Simulation summary

Ti2TaTe2 (titanium tantalum telluride) (I4/mmm, tetragonal) by DFT (PBE) → magnetic moment per formula unit 0.00 μB
La4Bi2Sb (lanthanum bismuth antimonide) (I-42d, tetragonal) by DFT (PBEsol) → magnetic moment per formula unit 0.00 μB
Li4NiFeSc4O10 (C2/c, monoclinic) by r²SCAN+U (remark: the magnetic order is undecided) → total spin moment 0.00 μB per formula unit
Nd2SbTe5 (Amm2, orthorhombic) by optB86b-vdW (remark: 4f moments left out) → total magnetic moment 0.00 μB/formula unit
Cu2MgSiTe4 (I-4, tetragonal) by r²SCAN+rVV10 → magnetic moment 0.00 μB/formula unit
HgInGaS4 (mercury indium gallium sulfide) (I-4, tetragonal) by HSE06+D3 → net magnetic moment 0.00 μB/formula unit
Al2MoO6 (P42/mnm) by r²SCAN+U → magnetic moment per formula unit 0.00 μB
YMn2AsN (Cmcm, orthorhombic) by DFT (r2SCAN) → total spin moment 0.00 μB per formula unit